crystal  space group  case  theory  remark  result
MnNi2S6  C2/m  -  r2SCAN+rVV10 shifted to the HSE06 gap  -  computed absorption onset relative to the band gap 0.39 eV; photon energy hν at the 10 per micron onset of direct absorption 1.32 eV; α_direct at λ = 589 nm 58 per μm; maximum theoretical PV efficiency for a 0.5-micrometer-thick absorber (direct absorption only) 11.0 %
AsSi  R3m  -  r2SCAN+D3(BJ)  -  G_Hill 27.78 GPa; E_Hill 67.39 GPa; elastic tensor component C11 159.4 GPa; elastic tensor component C12 33.09 GPa; elastic tensor component C13 9.79 GPa
Ag2CaCl8Pu  P2/m  -  r2SCAN+U  -  cell volume per atom 27.3 Å^3/atom
InSrY  Pnma  -  DFT (r2SCAN)  -  B0 36 GPa
K2Sr3Si3O10  C2/c  -  DFT (r2SCAN)  -  cell volume per atom 14.5 Å^3/atom
HLuPo  P-6m2  -  DFT (r2SCAN)  -  E_hull 39 meV/atom; cohesive energy of the solid 3.89 eV atom⁻¹; density ρ 10.85 g cm⁻³; ΔEf with SOC -0.867 eV atom⁻¹
KRu2P2  I4/mmm  -  DFT (r2SCAN)  -  ε″ (interband, 0.5 eV) 2.0; ε″ (interband, 0.75 eV) 4.8; ε″ (interband, 1 eV) 7.5; ε″ (interband, 1.25 eV) 10; ε″ (interband, 1.5 eV) 9.4; ε″ (interband, 2 eV) 7.3
MnO16P4Sn3  Pm  -  r2SCAN+U  -  mean local plus induced spin moment per Mn atom 5 μB
MgPt5  P4/mmm  -  EAM (force field)  -  wavenumber of the lowest-lying optical phonon at the Brillouin zone centre (negative if imaginary) 38.75 cm^-1
AgTe2Zr6  P-62m  -  DFT (r2SCAN)  -  lightness (L*) 78; colour parameter a* -1; color parameter b* 4; C* value in CIELAB color space 4
Mg2N2Zn  C2/m  n-type carriers  HSE06+SOC  -  Seebeck coefficient S at T = 600 K and doping concentration 1e+18 cm⁻³ -400 μV/K; Seebeck coefficient S at T = 600 K and doping concentration 1e+19 cm⁻³ -210 μV/K; Seebeck coefficient S at T = 600 K and doping concentration 1e+20 cm⁻³ -71 μV/K
O10P2Sn5  P-1  (001) face, O-terminated, with O and P beneath, from the bulk band edges  DFT (r2SCAN)  -  valence band maximum below the vacuum level 5.80 eV
rhombohedral FeLaO3  -  -3% axial strain in the [0001] direction  PET-OMat-S (machine-learned potential)  -  strain energy 7.712 meV/atom; uniaxial tensile stress (negative in compression) -6.771 GPa
ordered V3Ga0.5Al0.5  Pm-3  -  DFT (r2SCAN)  -  ε′(633 nm) 5.2; imaginary permittivity ε″ at 633 nm 28
As6Ca3UY2  C2/m  -  r2SCAN shifted to the HSE06 gap+SOC  -  refractive index at 589 nm at 38° to the c axis 3.85; index of refraction for b-polarized light (589 nm) 4.03; 589 nm refractive index along an indicatrix axis inclined at 19° to a 4.07
AgLa6N3  P21/m  -  r2SCAN+rVV10  -  Bader volume averaged over Ag sites 34.6 Å3; Bader volume averaged over La sites 28.3 Å3; Bader volume averaged over N sites 16.0 Å3
Cu2FS  R-3m  -  DFT (r2SCAN)  -  ρ × λ (worst axis) 27.4 ×10⁻¹⁶ Ω m²
AgGa4Y2Zn3  P-4m2  -  DFT (r2SCAN)  -  shear modulus 41.4 GPa; tensile modulus 107 GPa; Poisson's ratio (μ) 0.30; density ρ 6.89 g cm⁻³; bulk modulus B 87.1 GPa; universal elastic anisotropy index 0.25
RbIO4  I41/a  -  DFT (r2SCAN)  -  number of 4p electrons per rubidium atom in filled states 6.0; barycentre of the filled part of the Rb 4p band referenced to the valence band edge Ev -7.17 eV; number of 5p electrons per iodine atom in filled states 1.6; barycentre of the filled part of the I 5p band referenced to the valence band edge Ev -4.36 eV; number of 2p electrons per oxygen atom in filled states 4.9; barycentre of the filled part of the O 2p band referenced to the valence band edge Ev -1.33 eV
Ni7Si3  C2/m  -  DFT (r2SCAN)  -  closest Ni–Si contact distance 2.29 Å
CCo2NiZn  P4/mmm  -  DFT (r2SCAN)  -  ε′(633 nm) -4.8; imaginary permittivity ε″ at 633 nm 19
H2IRbS  Pmma  -  hybrid DFT (HSE06)  -  computed lowest direct bandgap 4.809 eV
Ge2In6O9Pt  Fm-3m  N_O, 32f position, fractional coordinates 0.35, 0.35, 0.35, synthesis conditions most favouring the defect  r2SCAN with HSE06 band edges  -  formation energy for EF in the middle of the band gap 1.36 eV
LiNbO3-type LiO3Ta  -  -  DFT (r2SCAN)  without LO-TO splitting  highest phonon wavenumber at q = 0 (without LO–TO splitting) 917 cm^-1
ordered Ni2Ga0.5Al0.5  C2/m  -  DFT (r2SCAN)  -  number of 3d electrons per nickel atom in filled states 8.9; Ni 3d-band center vs. EF (occupied states) -1.84 eV; number of 4s electrons per gallium atom in filled states 1.1; Ga 4s-band center vs. EF (occupied states) -7.74 eV; number of 4p electrons per gallium atom in filled states 2.5; Ga 4p-band center vs. EF (occupied states) -4.47 eV
Bi2O(SeO4)2  P-1  -  DFT (r2SCAN)  -  cell volume per atom 14.9 Å^3/atom
GaO2Tl  Ima2  Mg_Tl, on 1 of 8 sublattice sites  HSE03  -  computed width of the largest electronic gap close to EF 1.857 eV; computed energy of the lowest unoccupied state relative to the highest occupied state 0.494 eV; net spin magnetization integrated over the cell 1 μB; highest spin moment of any atom 0.092 μB
CNNb2Ta2  P3m1  (11-20) face, 4.7 Å thick layer  DFT (r2SCAN)  doubtful  DOS within ~0.2 eV of EF 0.692 states/eV per atom
Ba3F2N2Sr  Cm  n-type carriers  r2SCAN+SOC  -  maximum PF/τ at room temperature 11 ×10¹⁰ W/(m K² s); maximum PF/τ at 600 K 29 ×10¹⁰ W/(m K² s); maximum PF/τ at 900 K 48 ×10¹⁰ W/(m K² s)
V(110) on top of PbF2(111)  -  -  r2SCAN+rVV10  this method failed a lab check: a work of adhesion's change between two substrates  work of separation 1.90 J/m²; adhesion energy Wad (capped at twice the metal's surface energy) 1.90 J/m²; wetting angle 111 degrees
Ag3F12Mg4  Im-3  -  DFT (r2SCAN)  -  D(EF) 0.80 per eV per atom
AsCu3S4  I-42m  -  r2SCAN+SOC  The undoped crystal's own electrons and holes change the coefficient by 10 μV/K or more up to 10²⁰ per cm³ at 300 K, up to 10²⁰ at 600 K and up to 10²¹ at 900 K, and the second set's often at heavier doping and lower temperature too. Those values hang on the overlap, and on giving electrons and holes the same relaxation time. r2SCAN can close a real gap. HSE06 gives these bands a gap of 0.72 eV  Seebeck coefficient at zero doping and T = 300 K 19 μV/K; Seebeck coefficient at zero doping and T = 600 K 37 μV/K; Seebeck coefficient at zero doping and T = 900 K 47 μV/K